Simulation summary

r2SCAN+rVV10 with HSE06 band edges predicts that S on P's site in K3AlP2 [P-1] (site 2i at 0.41 0.41 0.96) (remark: further charges may be stable) has a 300 K emission peak width (FWHM) for capture of a VBM hole by the 0 charge state of 0.45 eV. r2SCAN with HSE06 band edges predicts that the hydrogen interstitial in BaSr3F8 [Pm-3m] has a 300 K emission peak width (FWHM) for capture of a VBM hole by the -1 charge state of 0.75 eV. r2SCAN with HSE06 band edges predicts that the gold interstitial in sinoite (Si2ON2) has a 300 K emission peak width (FWHM) for capture of a VBM hole by the 0 charge state of 0.64 eV. r2SCAN with HSE06 band edges predicts that an aluminum substitutional on zinc in double perovskite La2ZnPtO6 has a 300 K emission peak width (FWHM) for capture of a VBM hole by the 0 charge state of 0.59 eV. r2SCAN with HSE06 band edges predicts that the hydrogen interstitial in Ba3Nb2O2(PO4)4 [P-1] has a 300 K emission peak width (FWHM) for capture of a VBM hole by the 0 charge state of 0.76 eV. r2SCAN with HSE06 band edges predicts that a europium substitutional on lithium in Li8N2Te [I4_1md] (Wyckoff position 8b at (0, 0.15, 0.18)) has a free-to-bound emission linewidth at 300 K (electron capture in charge state +2) of 0.42 eV. r2SCAN with HSE06 band edges gives Ge vacancy in post-perovskite MgGeO3 [Cmcm] (remark: further charges may be stable) a free-to-bound emission linewidth at 300 K (electron capture in charge state -3) of 0.77 eV. DD-RSH-CAM predicts that Fe on B's site in h-BN [P63/mmc] has a 300 K emission peak width (FWHM) for capture of a VBM hole by the -1 charge state of 0.61 eV. r2SCAN with HSE06 band edges gives a phosphorus substitutional on silicon in Cu2CdSiTe2S2 [Fmm2] a 300 K emission peak width (FWHM) for capture of a VBM hole by the 0 charge state of 0.33 eV. r2SCAN with HSE06 band edges gives N on O's site in K2Si2O5 [Cc] (site 4a at 0.18 0.17 0.32) (remark: further charges may be stable) a free-to-bound emission linewidth at 300 K (electron capture in charge state 0) of 0.79 eV. r2SCAN with HSE06 band edges predicts that a magnesium substitutional on gallium in hexagonal InGaO3 has a free-to-bound emission linewidth at 300 K (electron capture in charge state 0) of 0.60 eV. r2SCAN with HSE06 band edges gives Sm on Sr's site in SrSiN2 [P21/c] a 300 K emission peak width (FWHM) for capture of a VBM hole by the 0 charge state of 0.57 eV. r2SCAN with HSE06 band edges gives a magnesium substitutional on yttrium in Y2ZnS4 [Pnma] (crystallographic site 4a located at 0, 0, 0) a free-to-bound emission linewidth at 300 K (electron capture in charge state 0) of 0.47 eV. DD-RSH-CAM predicts that Hg on Cd's site in HgCdO2 [C2/m] (remark: The perfect crystal gains by a distortion that a defect or a carrier set off in another calculation, so it is probably unstable at 0 K, and these numbers are for the undistorted form) has a free-to-bound emission linewidth at 300 K (electron capture in charge state +1) of 0.46 eV. r2SCAN+rVV10 with HSE06 band edges predicts that S vacancy in BiSnBS4 [P21] (site 2a at 0.1 0.48 0.92) (remark: further charges may be stable) has a free-to-bound emission linewidth at 300 K (electron capture in charge state +1) of 0.41 eV. r2SCAN with HSE06 band edges gives a lithium substitutional on calcium in CaGe4O9 [C2] a free-to-bound emission linewidth at 300 K (electron capture in charge state 0) of 0.73 eV.